DFT results

With r2SCAN, we obtain for La₂AgZn₃Al₄ (P-4m2, no. 115) an E above hull of 23 meV per atom, an energy of cohesion of 3.41 eV/atom, a D(EF) of 0.34 per eV per atom, a bare electronic specific heat coefficient γ of 8.1 mJ/(mol K²) and a volumetric mass density of 5.65 g cm⁻³. With r2SCAN, we obtain for BaRu2Ge2 (Fddd) an E above hull of 0.0 meV per atom, an energy of cohesion of 5.02 eV/atom, a D(EF) of 0.27 per eV per atom, a bare electronic specific heat coefficient γ of 3.15 mJ/(mol K²) and a volumetric mass density of 7.46 g cm⁻³. Calculations on RhZr₂Te₄ (C2/m, no. 12) with r2SCAN+rVV10 yield an E above hull of 65 meV per atom, an energy of cohesion of 4.86 eV/atom, a D(EF) of 0.59 per eV per atom, a bare electronic specific heat coefficient γ of 9.80 mJ/(mol K²), a volumetric mass density of 7.53 g cm⁻³ and a ΔHf (incl. SOC) of -0.876 eV/atom. With r2SCAN, we obtain for CoPt2 (Immm) an E above hull of 51 meV per atom, an energy of cohesion of 5.46 eV/atom, a D(EF) of 0.66 per eV per atom, a bare electronic specific heat coefficient γ of 4.68 mJ/(mol K²), a volumetric mass density of 17.64 g cm⁻³ and a ΔHf (incl. SOC) of -0.088 eV/atom. Calculations on Mn₆Co₅Ru (Immm, no. 71) with r2SCAN yield an E above hull of 85 meV per atom, an energy of cohesion of 4.21 eV/atom, a D(EF) of 0.84 per eV per atom, a bare electronic specific heat coefficient γ of 23.8 mJ/(mol K²) and a volumetric mass density of 8.48 g cm⁻³. With r2SCAN, we obtain for TiAu₄Al (C2/m, no. 12) an E above hull of 19 meV per atom, an energy of cohesion of 4.07 eV/atom, a D(EF) of 0.28 per eV per atom, a bare electronic specific heat coefficient γ of 3.90 mJ/(mol K²), a volumetric mass density of 14.37 g cm⁻³ and a ΔHf (incl. SOC) of -0.438 eV/atom. With r2SCAN, we obtain for Ba₃SrAg₄ (Pm, no. 6) an E above hull of 4 meV per atom, an energy of cohesion of 2.69 eV/atom, a D(EF) of 0.66 per eV per atom, a bare electronic specific heat coefficient γ of 12.48 mJ/(mol K²) and a volumetric mass density of 5.52 g cm⁻³. Calculations on Zr3Zn4Ga2 (C2/m) with r2SCAN yield an E above hull of 0.0 meV per atom, an energy of cohesion of 3.68 eV/atom, a D(EF) of 0.38 per eV per atom, a bare electronic specific heat coefficient γ of 8.01 mJ/(mol K²) and a volumetric mass density of 7.30 g cm⁻³. Calculations on Ca₃Pt₃Si (C2/m, no. 12) with r2SCAN yield an E above hull of 54 meV per atom, an energy of cohesion of 4.99 eV/atom, a D(EF) of 0.38 per eV per atom, a bare electronic specific heat coefficient γ of 6.23 mJ/(mol K²), a volumetric mass density of 8.05 g cm⁻³ and a ΔHf (incl. SOC) of -0.966 eV/atom. With r2SCAN, we obtain for PdCu14Al (Amm2) an E above hull of 35 meV per atom, an energy of cohesion of 3.97 eV/atom, a D(EF) of 0.29 per eV per atom, a bare electronic specific heat coefficient γ of 10.9 mJ/(mol K²) and a volumetric mass density of 8.96 g cm⁻³. With r2SCAN, we obtain for MgMn5S8 (I-4m2) an E above hull of 48 meV per atom, an energy of cohesion of 3.97 eV/atom, a D(EF) of 0.31 per eV per atom, a bare electronic specific heat coefficient γ of 10.4 mJ/(mol K²) and a volumetric mass density of 3.46 g cm⁻³. Calculations on RhCu₈Zn₆ (R-3, no. 148) with r2SCAN yield an E above hull of 106 meV per atom, an energy of cohesion of 3.09 eV/atom, a D(EF) of 0.36 per eV per atom, a bare electronic specific heat coefficient γ of 12.6 mJ/(mol K²) and a volumetric mass density of 8.61 g cm⁻³. Calculations on Ca4Ni (Ibam) with r2SCAN yield an E above hull of 69 meV per atom, an energy of cohesion of 2.58 eV/atom, a D(EF) of 0.74 per eV per atom, a bare electronic specific heat coefficient γ of 8.75 mJ/(mol K²) and a volumetric mass density of 2.16 g cm⁻³. Calculations on CrRuAs2 (Pmn21) with r2SCAN yield an E above hull of 29 meV per atom, an energy of cohesion of 4.23 eV/atom, a D(EF) of 0.37 per eV per atom, a bare electronic specific heat coefficient γ of 3.44 mJ/(mol K²) and a volumetric mass density of 8.08 g cm⁻³. Calculations on BaYMn2O5 (P4/mmm) with r2SCAN yield an E above hull of 0.0 meV per atom, an energy of cohesion of 5.80 eV/atom, a D(EF) of 0.08 per eV per atom, a bare electronic specific heat coefficient γ of 1.80 mJ/(mol K²) and a volumetric mass density of 5.98 g cm⁻³. Calculations on Sc₅Mg₄ (I4/mmm, no. 139) with r2SCAN yield an E above hull of 46 meV per atom, an energy of cohesion of 2.99 eV/atom, a D(EF) of 0.92 per eV per atom, a bare electronic specific heat coefficient γ of 19.62 mJ/(mol K²) and a volumetric mass density of 2.48 g cm⁻³. Calculations on Ce₂Ac₃UN₆ (C2/m, no. 12) with r2SCAN yield an E above hull of 5 meV per atom, an energy of cohesion of 5.89 eV/atom, a D(EF) of 0.30 per eV per atom, a bare electronic specific heat coefficient γ of 8.5 mJ/(mol K²), a volumetric mass density of 9.90 g cm⁻³ and a ΔHf (incl. SOC) of -1.512 eV/atom. Calculations on Hf₄Ru₁₂C₃ (P4/mmm, no. 123) with r2SCAN yield an E above hull of 64 meV per atom, an energy of cohesion of 6.89 eV/atom, a D(EF) of 0.52 per eV per atom, a bare electronic specific heat coefficient γ of 23.4 mJ/(mol K²), a volumetric mass density of 12.47 g cm⁻³ and a ΔHf (incl. SOC) of -0.369 eV/atom. Calculations on Fe₂Sc₂O₇ (Fd-3m, no. 227) with r2SCAN+U yield an E above hull of 96 meV per atom, a D(EF) of 0.17 per eV per atom, a bare electronic specific heat coefficient γ of 4.3 mJ/(mol K²) and a volumetric mass density of 4.58 g cm⁻³. Calculations on TiTa2Nb3 (C2/m) with r2SCAN yield an E above hull of 27 meV per atom, an energy of cohesion of 6.63 eV/atom, a D(EF) of 1.49 per eV per atom, a bare electronic specific heat coefficient γ of 21.06 mJ/(mol K²), a volumetric mass density of 10.68 g cm⁻³ and a ΔHf (incl. SOC) of 0.020 eV/atom. With r2SCAN, we obtain for LaPdPt₂ (R-3m, no. 166) an E above hull of 3 meV per atom, an energy of cohesion of 5.82 eV/atom, a D(EF) of 0.64 per eV per atom, a bare electronic specific heat coefficient γ of 6.08 mJ/(mol K²), a volumetric mass density of 13.68 g cm⁻³ and a ΔHf (incl. SOC) of -0.954 eV/atom. Calculations on Sr₂RuGaN (P4/mmm, no. 123) with r2SCAN yield an E above hull of 118 meV per atom, an energy of cohesion of 3.94 eV/atom, a D(EF) of 0.40 per eV per atom, a bare electronic specific heat coefficient γ of 4.70 mJ/(mol K²) and a volumetric mass density of 5.45 g cm⁻³. Calculations on Y₅Bi₄P (I4/m, no. 87) with r2SCAN+rVV10 yield an E above hull of 50 meV per atom, an energy of cohesion of 4.78 eV/atom, a D(EF) of 0.13 per eV per atom, a bare electronic specific heat coefficient γ of 3.0 mJ/(mol K²), a volumetric mass density of 7.41 g cm⁻³ and a ΔHf (incl. SOC) of -1.228 eV/atom. Calculations on Pd₈Al₂Se (P4/mmm, no. 123) with r2SCAN yield an E above hull of 11 meV per atom, an energy of cohesion of 4.41 eV/atom, a D(EF) of 0.27 per eV per atom, a bare electronic specific heat coefficient γ of 6.9 mJ/(mol K²) and a volumetric mass density of 9.76 g cm⁻³.